crystal, symmetry, case, functional, result
ScAlCO, "P6_3mc, #186", -, r²SCAN, hole Fröhlich coupling constant 1.1; Frohlich parameter (electron) 1.0
Mg3VO4, "R-3m, #166", -, r²SCAN+U, volume 9.5 A^3/atom
(110)-oriented Ca4YIn5 surface, "P4/mmm, #123", Ca4YIn5 termination above Ca4YIn5, r²SCAN, mean of the two principal surface stresses (tension positive) 0.8 N/m
CaIn2Te4, "Cccm, #66", -, r²SCAN+rVV10, energy above the ground-state hull 33 meV atom⁻¹; cohesive energy 3.32 eV/atom; mass per unit volume 5.46 g/cm^3; ΔE_f with SOC -0.811 eV/atom
Rb6KO, "C2/c, #15", -, r²SCAN, resistivity ρ at 300 K 14.9 uOhm cm
Sc8CoIr, "P-1, #2", -, r²SCAN, volume 21.3 A^3/atom
ordered SrZnSn0.5Si0.5, "P-6m2, #187", -, r²SCAN, heat of formation -0.54 eV/atom
LaRuIrSi2, "I-4m2, #119", -, r²SCAN, reflectivity (450 nm) 39 %; reflectivity (550 nm) 44 %; reflectivity (633 nm) 44 %; reflectivity (650 nm) 44 %
ordered In0.4Al0.6Sb0.8As0.2, "R3m, #160", -, GGA-PBEsol, lowest Γ-point phonon frequency excluding acoustic modes (imaginary reported as negative) 28.11 cm-1
CaVO3, C2/m, "(021) surface, ending in 2 O over O", r²SCAN, local moment on the vanadium atoms nearest the surface 0.51 Bohr magnetons
TlBaAsS4, "P2_1/m, #11", -, r²SCAN+rVV10, volume 27.5 A^3/atom
Ca2Y2In3, R-3m, -, r²SCAN, ε_2 at 3 eV excluding the intraband (Drude) term 11; ε_2 at 5 eV excluding the intraband (Drude) term 4.5